Calculated properties

When Cr$_2$Ba$_3$O$_8$ (#5) is calculated with spin-polarised G₀W₀@HSE06, the HSE06+G0W0 offset of the lowest empty d level above the conduction band minimum is 0.00 eV. When a (010) slab of beta-Rb$_2$C$_2$O$_4$ (terminated by RbO over C, from the bulk band edges) is calculated with r2SCAN, the surface ionization potential is 5.2 eV. When the Fm-3m Ag(110)/P-4m2 AlGaAs$_2$(100) [zincblende (110)] interface is calculated with r2SCAN+rVV10 (remark: this method failed a lab check: work of separation), the interface separation energy is 1.26 J/m². We ran r2SCAN on CuHf$_4$N$_2$ (#63) and found that its distance between the nearest hafnium and nitrogen atoms is 2.24 angstrom and its distance between the nearest hafnium and copper atoms is 2.62 angstrom. We ran HSE06 on interstitial Mo in scheelite-type CaMoO4 (I41/a) and found that its emission FWHM at 300 K for electron capture in charge state +3 is 0.65 eV. When Mn$_2$Lu (#63) is calculated with r2SCAN with spin–orbit coupling, the orbital moment μ$_L$ of Lu for b-axis magnetisation is -0.005 Bohr magnetons. When Ti$_5$ZrN$_6$ (#123) is calculated with LDA, the density of states within about 0.4 eV of the Fermi energy is 0.411 states/eV per atom. We ran r2SCAN+U on VZrO$_4$ (#109) and found that its magnetic moment on the vanadium atom is 0.83 Bohr magnetons. When a (11-20) slab of AlGaInAs$_3$ (#156) (d$_{slab}$ = 8.2 Å) is calculated with PBEsol, the surface ionization potential is 5.1 eV. We ran r2SCAN on Zn$_{13}$Rh (#12) and found that its DOS at E$_F$ is 0.20 per eV per atom. We ran r2SCAN on GaBN$_2$ (#115) and found that its mass density is 5.349 g/cm³, its mean nearest-neighbor separation is 1.708 angstrom, its average distance between B and its 4 nearest neighbours is 1.645 angstrom and its average distance between Ga and its 4 nearest neighbours is 1.898 angstrom. When a (001) slab of TaMnMg$_4$N$_6$ (#8) is calculated with r2SCAN, the surface formation energy is 1.6 J/m².